First-principles data

* Cu2MoSe4 [Aem2]: r²SCAN+rVV10 theoretical density 5.784 g/cm3, mean nearest-neighbor separation 2.358 Å, a 7.744 Å, cell parameter along the b axis 7.163 Å, unit-cell edge length c 11.16 Å